Simulation summary

When Th6Mn23-type Hf6Co23 is calculated with r2SCAN+DMFT at 600 K with a fixed double counting, the magnetic-ion share of the DMFT DOS at the gap edge where that share is smaller (0 if gapless or if a wide band sets the gap) is 0.00 % and the DMFT average long-lived local moment per Co atom is 0.41 μB. We ran r2SCAN on SrAuO2 in P4/mmm (remark: doubtful: two programs disagree under PBEsol) and found that its mean nearest-neighbour (NN) spacing is 2.264 angstrom and its mean distance between the gold site and the 4 closest atoms is 2.116 angstrom. We ran r2SCAN on GdMo2Al4 in I4/mmm and found that its mean imaginary part of the interband dielectric function from 800 to 2500 nm is 35. When CaCu2In3 in P6/mmm is calculated with r2SCAN, the reflectivity (450 nm) is 61 %, the reflectivity (550 nm) is 62 %, the reflectivity (633 nm) is 62 % and the reflectivity (650 nm) is 62 %. We ran r2SCAN on BaAmO3 in C2/c and found that its electron effective mass is 3.50 m_0. We ran r2SCAN on RbAg3Cd4F12 in Im-3 and found that its E_hull is 30 meV/atom, its cohesive energy (E_coh) is 3.33 eV/atom and its ρ_calc is 5.84 g/cc. We ran r2SCAN with HSE06 band edges on F on S's site in KNbS2 in P63/mmc and found that its transition level ε(+/0) measured from the VBM is 0.43 eV, its transition level ε(+/0) measured down from the CBM is 0.86 eV, its transition level ε(0/-) measured from the VBM is 0.91 eV and its transition level ε(0/-) measured down from the CBM is 0.38 eV. We ran r2SCAN+rVV10 on BiPtAlSe4 in Cmc21 and found that its magnetization M is 0.00 Bohr magnetons per atom. When RuRh3Ga4 in P4/mmm is calculated with r2SCAN, the formation energy is -0.66 eV/atom. When MnNiPd2 in P4/mmm is calculated with r2SCAN + SOC, the Ni orbital moment for magnetization along the c axis is 0.052 μB and the Ni orbital magnetic moment (spin quantization axis along a) is 0.057 μB. We ran HSE06+D3(BJ) on alpha-As2Te3 in C2/m (+1.5% shear strain between [001] and [010]) and found that its computed E_g (direct) is 0.850 eV. In the lab, unstrained As2Te3 (C2/m) shows a band gap of 1.0 eV (298 K). When SrAcOsO6 in P-31c is calculated with HSE06, the computed bandgap energy is 1.02 eV. We ran r2SCAN on Hf6SnBi in Pm-3 and found that its reflectivity (450 nm) is 51 %, its reflectivity (550 nm) is 49 %, its reflectivity (633 nm) is 53 % and its reflectivity (650 nm) is 54 %. When Sc3InO in Pm-3m is calculated with BEEF-vdW, the computed bandgap energy is 0.00 eV. We ran r2SCAN on AuNbS2 in P63/mmc and found that its onset of interband transitions is 0.75 eV, its solar absorptivity of the opaque material is 59 %, its visible light transmittance of a 10 nm film is 36 %, its spectral extent of optical hyperbolicity is 0.00 eV and its mean imaginary part of the interband dielectric function from 800 to 2500 nm is 5.7. When a Ta3Mo gate electrode on a-HfO2 is calculated with r2SCAN (remark: a learned potential made the glass), the work function of the separated electrode is 3.997 eV and the rigid work of separation is 3.109 J/m^2. When PdPtH6 in R-3 (+1.6% biaxial strain in the (10-10) plane) is calculated with HSE06 (remark: without LO-TO splitting), the highest Γ-point phonon frequency is 2126 cm-1. When BaAuF6 in P-1 is calculated with r2SCAN, the E_hull is 22 meV/atom, the cohesive energy (E_coh) is 3.66 eV/atom, the ρ_calc is 6.34 g/cc and the formation energy E_f calculated with spin–orbit coupling (SOC) is -2.338 eV/atom. When C2H6N4O4PRb in Fdd2 (at 300 K) is calculated with r2SCAN+rVV10, the median velocity of the phonons responsible for heat conduction is 2.2 km/s. We ran r2SCAN with HSE06 band edges on In-site Mo in c-indium oxide (site 24d at 0.28 0 0.25) (remark: further charges may be stable) and found that its free-to-bound emission linewidth at room temperature (hole capture in charge state +2) is 0.59 eV. When GdCu2Zn3 in P6/mmm is calculated with r2SCAN, the wavelength of the reflectance dip is 410 nm and the reflectance at the dip is 33 %. We ran rSCAN on a neutral Al-site vacancy (site 7 of 7) in Mg3Al13 in Amm2 (32-atom cell) (remark: doubtful: the k-mesh, or the interpolation on it, may be too coarse) and found that its DOS near E_F (about ±0.4 eV) is 0.349 states/eV per atom. We ran r2SCAN on KCaHfSbO6 in F-43m and found that its minimum antimony–oxygen bond distance d_min is 1.97 angstrom, its minimum hafnium–oxygen bond distance d_min is 2.05 angstrom, its minimum calcium–oxygen bond distance d_min is 2.84 angstrom and its minimum potassium–oxygen bond distance d_min is 2.84 angstrom. We ran r2SCAN + SOC on electron carriers in Na3BO3 (sodium orthoborate) in P21/c and found that its S (900 K, doping 1e+18 cm⁻³) is -551 uV/K, its S (900 K, doping 1e+19 cm⁻³) is -354 uV/K and its S (900 K, doping 1e+20 cm⁻³) is -170 uV/K. We ran r2SCAN on Pb3CdSe4 in C2/m and found that its lowest Γ-point phonon frequency excluding acoustic modes (imaginary reported as negative) is 44.67 cm-1. When YAuS2 in Pnma is calculated with r2SCAN, the B/G is 3.49, the compressional wave velocity is 3.51 km/s, the transverse elastic wave velocity v_t is 1.60 km/s, the average sound speed v_avg is 1.80 km/s, the Debye temperature θ_D is 186 K and the κ_L,min is 0.45 W/m-K. We ran r2SCAN on Ba3Pt2ZrO9 in P63/mmc (at 600 K) and found that its 3rd-order/2nd-order force ratio in percent for thermal displacements with classical statistics is 20, its percent of heat-carrying phonon scattering due to four-phonon processes is 21 and its coherence contribution to lattice thermal conductivity in percent is 29. We ran r2SCAN on Mn3Ir in P63/mmc and found that its modulus of elasticity in shear is 56 GPa. When stannite Cu2MnGeTe4 is calculated with r2SCAN+rVV10 shifted to the HSE06 gap, the computed absorption threshold measured from the band-gap energy is 0.09 eV, the direct absorption edge (α = 10 μm⁻¹) is 1.30 eV, the direct-transition absorption coefficient α(589 nm) is 20 per μm and the ideal solar cell efficiency for a 0.5 μm thick absorber with direct absorption only is 24.4 %. When tetragonal gadolinium molybdate (201) (O (out of 3 O) termination above O, O, Gd, 2 O (out of 3 O) and O, from the bulk band edges) is calculated with r2SCAN, the surface ionization energy is 8.05 eV. We ran r2SCAN+U on Sr2Mn2O5 (100) in Pbam (O (out of SrO) termination above Mn, Sr (out of SrO) and O) and found that its E − E_VBM of occupied surface states is 0.32 eV, its empty surface state depth below E_C is 0.76 eV and its azimuthally averaged tensile surface stress is 0.9 N/m. When Sc5Ge3 in P63/mcm is calculated with PBE, the cell volume per atom is 20.3 Å³/atom.